First-principles data

According to DFT-r2SCAN, Cs3OI (#221) has a cell volume (Z = 1) of 202.3 Å³.
At the DFT-r2SCAN level, LaLuCu2O2Se2 (#99) shows a cell volume of 135.7 Å³ and a number of formula units Z of 1.
According to DFT-r2SCAN, LiTaOsGe (F-43m) has a cell volume of 228.5 Å³ and a number of formula units Z of 4.
At the Stillinger-Weber (force field) level, Zn4Hg4S4TeSe3 (#156) shows a cell volume of 394.8 Å³, a number of atoms in the cell of 16 and a volume per atom of 24.68 Å³.
According to rigid-ion Morse (force field), CaSnO3 (R-3) has a cell volume (hexagonal axes, 30 atoms) of 401.2 Å³ and a volume per atom of 13.37 Å³.
According to r²SCAN+rVV10, OsPt2Sb2As2Te2 (Pca21) has a cell volume of 753.8 Å³ and a number of formula units Z of 4.
According to r²SCAN+rVV10, FeNb2S4 (P-3m1) has a cell volume (7 atoms) of 117.9 Å³.
According to BEEF-vdW, CaRu2P2 (#139) has a cell volume of 164.1 Å³, a number of atoms in the cell of 10 and a volume per atom of 16.41 Å³.
According to DFT-r2SCAN, HfIrZn11 (C2/m) has a cell volume of 379.9 Å³ and a number of formula units Z of 2.
According to r²SCAN+U+rVV10, MnReAsO7 (P-3) has a cell volume of 253.0 Å³ and a number of formula units Z of 2.
According to DFT-HSE06, CdZn4STe4 (#44) has a cell volume (20 atoms) of 563.4 Å³.
According to PET-OMat-S (machine-learned potential), ferroelectric LiNbO3 (R3c) has a cell volume (hexagonal axes) of 331.7 Å³ and a number of formula units Z of 6.
According to PET-OMAD-S (machine-learned potential), B33 ZrNi has a cell volume of 129.1 Å³, a number of atoms in the cell of 8 and a volume per atom of 16.14 Å³.
At the DFT-r2SCAN level, TaNiAl (Amm2) shows a cell volume (Z = 8) of 333.8 Å³ and a volume per atom of 13.91 Å³.
According to DFT-r2SCAN, Mg2VReO6 (#146) has a cell volume (hexagonal axes, Z = 3) of 307.8 Å³ and a volume per atom of 10.26 Å³.
According to DFT-r2SCAN, Hf4ZnP (#97) has a cell volume of 221.5 Å³ and a number of atoms in the cell of 12.